Simulation summary

According to r2SCAN+rVV10, GeSeS in Pmm2 (at 600 K) has a lattice thermal conductivity of 7.8 W/m·K, a κ_lat without phonon-isotope scattering of 8.0 W/m·K, a κph with boundary scattering for 100 nm grains of 6.1 W/m·K, a lattice thermal diffusivity of 4.7 mm²/s, a volumetric heat capacity at constant volume of 1.67 MJ/(m³ K) and an anharmonic phonon linewidth as a percentage of phonon frequency (weighted by heat capacity) of 2.2.
At the DFT (r2SCAN) level, tetragonal Ba2AgSbO6 in I4/m (at a temperature of 300 K) shows a lattice thermal conductivity of 2.0 W/m·K, a κ_lat without phonon-isotope scattering of 2.1 W/m·K, a κph with boundary scattering for 100 nm grains of 1.7 W/m·K, a lattice thermal diffusivity of 0.86 mm²/s, a volumetric heat capacity at constant volume of 2.37 MJ/(m³ K) and an anharmonic phonon linewidth as a percentage of phonon frequency (weighted by heat capacity) of 7.4.
At the r2SCAN+rVV10 level, tetragonal ThP2S6 in P42/m (at a temperature of 600 K) shows a phonon thermal conductivity along the a axis of 0.86 W/m·K, a lattice thermal conductivity along [010] of 0.86 W/m·K and a phonon thermal conductivity parallel to c of 1.2 W/m·K.
According to DFT (r2SCAN), beta-magnesium arsenide in P-3m1 (at a temperature of 300 K) has a phonon thermal conductivity along the a axis of 1.9 W/m·K, a lattice thermal conductivity along [010] of 1.9 W/m·K and a phonon thermal conductivity parallel to c of 2.1 W/m·K.
According to DFT (r2SCAN), tetragonal ScIn(PO4)2 in I-4m2 (at a temperature of 300 K) has a phonon thermal conductivity along the a axis of 8.8 W/m·K, a lattice thermal conductivity along [010] of 8.8 W/m·K and a phonon thermal conductivity parallel to c of 11 W/m·K.
At the DFT (r2SCAN) level, orthorhombic BiIn2SbO8 in Cmmm (at a temperature of 300 K) shows a lattice thermal conductivity of 19 W/m·K, a κ_lat without phonon-isotope scattering of 19 W/m·K, a κph with boundary scattering for 100 nm grains of 11 W/m·K, a lattice thermal diffusivity of 7.6 mm²/s, a volumetric heat capacity at constant volume of 2.49 MJ/(m³ K) and an anharmonic phonon linewidth as a percentage of phonon frequency (weighted by heat capacity) of 1.1.
At the DFT (r2SCAN) level, monoclinic K3Ca2RuO6 in C2/m (at a temperature of 300 K) shows a phonon thermal conductivity along the a axis of 6.2 W/m·K, a lattice thermal conductivity along [010] of 5.2 W/m·K and a phonon thermal conductivity parallel to c of 5.2 W/m·K.
According to DFT (r2SCAN), trigonal Zn4MnS5 in P3m1 (at a temperature of 300 K) has a lattice thermal conductivity of 19 W/m·K, a κ_lat without phonon-isotope scattering of 20 W/m·K, a κph with boundary scattering for 100 nm grains of 7.0 W/m·K, a lattice thermal diffusivity of 10 mm²/s, a volumetric heat capacity at constant volume of 1.88 MJ/(m³ K) and an anharmonic phonon linewidth as a percentage of phonon frequency (weighted by heat capacity) of 1.8.